First-principles data

We ran r2SCAN+rVV10 on tetragonal CdZn$_{4}$Te$_{5}$ [No. 82] and found that its cell volume (20 atoms) is 585.8 Å³.
When spinel magnesium gallium oxide [No. 227] is calculated with DFT (PBEsol), the cell volume is 585.4 Å³ and the number of formula units Z is 8.
We ran HISS on hexagonal Ta$_{4}$NbN$_{5}$ [No. 187] and found that its cell volume is 105.7 Å³ and its number of atoms in the cell is 10.
When orthorhombic ScInZnSe$_{3}$ [No. 63] is calculated with r2SCAN meta-GGA, the cell volume (Z = 4) is 596.4 Å³ and the volume per atom is 24.85 Å³.
When L12 Mn$_{3}$Ge [No. 221] is calculated with r2SCAN meta-GGA, the cell volume is 55.28 Å³, the number of atoms in the cell is 4 and the volume per atom is 13.82 Å³.
We ran DFT (PBEsol) on Ta9Cu [Cmmm] and found that its cell volume is 342.5 Å³ and its number of formula units Z is 2.
We ran r2SCAN+U on monoclinic MgTi$_{23}$O$_{40}$ [No. 8] and found that its cell volume is 1514 Å³ and its number of atoms in the cell is 128.
We ran MS-PBEl on cubic VMnFeZn [No. 216] (remark: doubtful) and found that its cell volume (16 atoms) is 195.3 Å³.
We ran rev-vdW-DF2 on trigonal AlGeS$_{3}$ [No. 162] and found that its cell volume (Z = 2) is 202.8 Å³.
When antifluorite dilithium selenide [No. 225] is calculated with r2SCAN+D4, the cell volume (Z = 4) is 211.7 Å³ and the volume per atom is 17.64 Å³.
When AgTeCl6 [Fm-3m] is calculated with PET-MAD-S 1.6 (machine-learned potential), the cell volume (32 atoms) is 1056 Å³.
When trigonal Sr$_{2}$AgCdSnBi [No. 156] is calculated with r2SCAN+rVV10, the cell volume is 172.4 Å³, the number of formula units Z is 1 and the volume per atom is 28.74 Å³.
When Ti6GeSi [P-6m2] is calculated with HSE06 hybrid DFT, the cell volume (8 atoms) is 124.3 Å³.
When Mg4Sn3Se5Te2 [R3m] is calculated with r2SCAN meta-GGA, the cell volume (hexagonal axes, 42 atoms) is 1051 Å³.
We ran MS1 on trigonal ScCuSSe [No. 156] and found that its cell volume is 79.49 Å³ and its number of formula units Z is 1.
When Hf2Zr3MoN6 [P-62m] is calculated with r2SCAN meta-GGA, the cell volume is 138.4 Å³ and the number of atoms in the cell is 12.